Simulation summary

Compound & Symmetry & Functional & Remark & Result \\
\hline
C2H12Ga2N2 & P21/c & HSE06+D3 & - & volume of the conventional unit cell (36 atoms) 348.0 Å³; volume per atom 9.667 Å³ \\
BaNi4In & F-43m & DFT (r2SCAN) & - & volume of the conventional unit cell (Z = 4) 385.0 Å³; volume per atom 16.04 Å³ \\
LaPt$_2$Si & R$\bar{3}$m & r²SCAN+SOC & - & unit cell volume (hexagonal axes) 243.5 Å³; number of atoms in the cell 12 \\
GaAlAs$_2$ & P3m1 & DFT (PBEsol) & - & unit cell volume 273.8 Å³; number of formula units Z 3 \\
K$_2$CdGeSe$_4$ & I$\bar{4}$2m & r²SCANh & - & cell volume V 443.8 Å³; number of formula units Z 2; volume per atom 27.74 Å³ \\
Y2IrSi & Amm2 & HISS & - & volume of the unit cell (8 atoms) 175.8 Å³ \\
Al4PAsSb2 & P3m1 & DFT (PBE) & - & volume of the conventional unit cell 207.7 Å³; number of formula units Z 1 \\
RuMnO$_4$ & Cmmm & DFT (PBE) & doubtful & cell volume (12 atoms) 121.2 Å³; volume per atom 10.10 Å³ \\
CrMnB8 & C2/m & PET-OMat-S (machine-learned potential) & - & cell volume 146.7 Å³; number of formula units Z 2 \\
WMoS$_4$ & P2/m & DFT-LDA & - & volume of the unit cell 99.58 Å³; number of formula units Z 1 \\
MgIn$_2$ & Cmmm & DFT (PBEsol) & - & unit cell volume (12 atoms) 281.6 Å³; volume per atom 23.47 Å³ \\
LaAlTa$_2$O$_8$ & Cm & vdW-DF-C09 & - & cell volume V (24 atoms) 339.6 Å³ \\